Computed values

Ba2SrScO6 (space group Fm-3m, cubic), at p = 8 GPa
functional: DFT-r2SCAN
cell length a: 8.529 Å
ρ: 5.388 g/cc
mean NN distance: 2.235 Å
smallest first-neighbour distance of scandium: 2.008 Å
longest Sc–X distance (X = first-shell neighbor): 2.008 Å
(V − V0)/V0: -8.598 %

La3SbBiAs (space group C2/c, monoclinic), at p = 1.5 GPa
functional: DFT-r2SCAN
cell length a: 7.890 Å
b-axis lattice constant: 13.62 Å
unit-cell parameter c: 7.839 Å
ρ: 6.871 g/cc
mean NN distance: 3.153 Å
smallest first-neighbour distance of bismuth: 3.226 Å

YF3 (space group P-3c1, trigonal), In dopant on an Y site (In_Y), 1-in-6 replacement
functional: DFT-r2SCAN
cell length a: 6.763 Å
unit-cell parameter c: 6.893 Å
average distance from the dopant site to its 9 nearest neighbors: 2.316 Å
volumetric strain based on volume per atom: -1.198 %

NbSe3 (space group P21/m)
functional: PBE0
cell length a: 10.599 Å
b-axis lattice constant: 3.487 Å
unit-cell parameter c: 15.970 Å
unit cell parameter beta: 110.80 degrees